DFT results

LaMg₄Pt in Pmma
functional: r²SCAN
volume of the unit cell: 283.7 Å³
number of formula units Z: 2
volume per atom: 23.64 Å³

Zn₂STe in P3m1
functional: Stillinger-Weber (force field)
volume of the unit cell: 192.9 Å³
number of formula units Z: 2

RbMgAuTe₂ in Cmme
functional: PET-MAD-S 1.6 (machine-learned potential)
volume of the unit cell (20 atoms): 681.7 Å³
volume per atom: 34.08 Å³

In2GaSb2As in Imm2
functional: GGA-PBEsol
volume of the unit cell: 363.6 Å³
number of formula units Z: 2

Bi₄Se₃Te₃ in Pm
functional: PET-OMAD-S (machine-learned potential)
volume of the unit cell: 616.5 Å³
number of formula units Z: 2

K2Cu2OsO6 in R-3m
functional: r²SCAN
volume of the unit cell (hexagonal axes): 459.4 Å³
number of formula units Z: 3

AgAuInBS₄ in I-4
functional: GAM
volume of the unit cell (Z = 2): 340.0 Å³
volume per atom: 21.25 Å³

ordered Sr₀.₅Ca₁.₅GeO₄ in Pm
functional: MS0
volume of the unit cell (14 atoms): 174.1 Å³

Zr₂Sn₂S₇Se in Pm
functional: PET-MAD-S 1.6+D3(BJ) (machine-learned potential)
volume of the unit cell: 280.9 Å³
number of formula units Z: 1

L21 Ni₂TaAl
functional: rev-vdW-DF2
volume of the unit cell: 211.0 Å³
number of atoms in the cell: 16

Sc₃Ga₅O₁₂ in Ia-3d
functional: r²SCAN
volume of the unit cell (Z = 8): 1707 Å³
volume per atom: 10.67 Å³

ScRuGa2 in Fm-3m
functional: SevenNet-0 (machine-learned potential)
volume of the unit cell (Z = 4): 252.1 Å³

Li₂CdI₄ in Cmmm
functional: GGA-PBEsol
volume of the unit cell (Z = 2): 419.7 Å³

KNa₂Cl₃ in Immm
functional: GGA-PBEsol
volume of the unit cell: 298.9 Å³
number of atoms in the cell: 12
volume per atom: 24.91 Å³

Ba₄SnS₅ in Cm
functional: r2SCAN+rVV10
volume of the unit cell: 624.2 Å³
number of atoms in the cell: 20
volume per atom: 31.21 Å³

Mg₃Cu₂Tl in P4/mmm
functional: PET-OMAD-S (machine-learned potential)
volume of the unit cell (6 atoms): 107.5 Å³
volume per atom: 17.91 Å³

Ti₂WAl in P4/mmm
functional: r²SCAN
volume of the unit cell (4 atoms): 64.40 Å³

ScGe₂GaS₅ in P3m1
functional: rVV10
volume of the unit cell (Z = 1): 186.2 Å³
volume per atom: 20.68 Å³

Zr4Ta4HgAu3 in I4mm
functional: HSE
volume of the unit cell: 465.6 Å³
number of atoms in the cell: 24

VAu₃ in P4/mmm
functional: r²SCAN
volume of the unit cell (Z = 1): 67.36 Å³

ordered ZnSnSb₁.₅As₀.₅ in C2
functional: r2SCAN+rVV10
volume of the unit cell: 472.2 Å³
number of atoms in the cell: 16

Ba2AlRuO6 in P4/mmm
functional: r²SCAN
volume of the unit cell (10 atoms): 123.4 Å³
volume per atom: 12.34 Å³

TaMo₂S₄ in C2/m
functional: PET-OMat-S (machine-learned potential)
volume of the unit cell (14 atoms): 233.8 Å³

GeTiO₃ in P2₁/m
functional: r2SCAN+rVV10
volume of the unit cell (Z = 2): 132.7 Å³